Formula, Symmetry, Functional, Unit cell volume (hexagonal axes) [Å³], Number of formula units Z
HgZn3STe3, "R3m, #160", Stillinger-Weber (force field), 650.3, 3